First-principles data

- (001)-oriented Bi3AsS6 surface (P2_1/m), S termination above Bi, from the bulk band edges: r2SCAN+rVV10 VBM depth below vacuum 5.49 eV
- (010)-oriented RhLa2SrO6 surface (P2_1/c), O termination above O and LaO, from the bulk band edges: r²SCAN VBM depth below vacuum 4.18 eV
- (100)-oriented NiCaP2O7 surface (P-1), O termination above O and O, from the bulk band edges: HSE VBM depth below vacuum 8.12 eV
- (110)-oriented Sn7TiO16 surface (Immm), 4 O termination above TiSn3, from the bulk band edges: r²SCAN VBM depth below vacuum 8.17 eV
- NaBa4Sb3O12 (Im-3m), (100) surface, ending in half a plane of Ba4O2 over O, from the bulk band edges: HSE VBM depth below vacuum 5.05 eV
- (100)-oriented Al3CaSiN5 surface (P2_1): r²SCAN VBM depth below vacuum 4.21 eV
- Mo4Se7S (R3m), sheet, 1 layer: r2SCAN+rVV10 (remark: doubtful) VBM depth below vacuum 5.54 eV
- CsVS3, (100) film, about 10 Å thick (on the ordered crystal's own axes): HSE (remark: doubtful: this k-mesh is coarse for a metal) VBM depth below vacuum 4.62 eV
- (102)-oriented Ag4BaTe3 surface (P4/mmm), Ag termination above AgTe, from the bulk band edges: r2SCAN+rVV10 VBM depth below vacuum 4.48 eV
- AgGaS2 (Pna21), (100) surface, ending in S over Ag, from the bulk band edges: HSE VBM depth below vacuum 6.78 eV
- (100)-oriented TaKSi2O7 surface (P4bm): r²SCAN VBM depth below vacuum 4.84 eV
- (0001)-oriented Os3Ti2Ge surface (P-3m1): r²SCAN VBM depth below vacuum 4.70 eV
- (001)-oriented CaSnAs2O8 surface (C2/m), half a plane of Ca termination above O, from the bulk band edges: HSE VBM depth below vacuum 6.49 eV
- (001)-oriented HfS3 surface (P2_1/m), 2 S termination above Hf, from the bulk band edges: HSE VBM depth below vacuum 6.56 eV
- (100)-oriented monoclinic AlGaO3 surface, O termination above AlO, from the bulk band edges: HSE VBM depth below vacuum 7.86 eV
- (001)-oriented WBaO4-II surface, O termination above 2 O, from the bulk band edges: r²SCAN VBM depth below vacuum 5.96 eV